Computed values

Within r2SCAN+rVV10, CsCuSnSe₃ in C2/c, No. 15 is found to have a unit cell volume (96 atoms) of 2884 Å³.
Ca₃Cu₂O₅ in Immm, No. 71 was studied in MACE-MPA-0 (machine-learned potential), where its unit cell volume (Z = 2) equals 251.5 Å³ and its volume per atom equals 12.57 Å³.
Within r2SCAN, VIr₂Si₃ in R3m, No. 160 is found to have a unit cell volume (hexagonal axes, 18 atoms) of 277.7 Å³ and a volume per atom of 15.43 Å³.
Within PET-OMat-S (machine-learned potential), Na₂YCuI₅Br in P1, No. 1 is found to have a unit cell volume of 382.5 Å³ and a number of formula units Z of 1.
Within PBE, Cd₂AsBr in P3m1, No. 156 is found to have a unit cell volume of 133.1 Å³ and a number of atoms in the cell of 4.
Ca₂NiAg in P4/mmm, No. 123 was studied in r2SCAN, where its unit cell volume equals 89.80 Å³, its number of formula units Z equals 1 and its volume per atom equals 22.45 Å³.
Zn₁₆Be₁₆Te₃₁Se in Imm2, No. 44 was studied in HSEsol, where its unit cell volume (128 atoms) equals 3155 Å³.
Within SevenNet-l3i5 (machine-learned potential), Sc₃Ni₂Ag₃ in P-62m, No. 189 is found to have a unit cell volume of 141.4 Å³ and a number of formula units Z of 1.
SrCu₄Ga₄ in I4/m, No. 87 was studied in r2SCAN, where its unit cell volume equals 316.8 Å³ and its number of atoms in the cell equals 18.
Within r2SCAN, Y₂HgS₄ in Fd-3m, No. 227 is found to have a unit cell volume of 1431 Å³ and a number of atoms in the cell of 56.
tin monotelluride in P6₃/mmc, No. 194 was studied in r2SCAN+rVV10, where its unit cell volume equals 256.8 Å³ and its number of atoms in the cell equals 8.
cristobalite-type boron orthophosphate in I-4, No. 82 was studied in AM05, where its unit cell volume equals 130.6 Å³ and its number of atoms in the cell equals 12.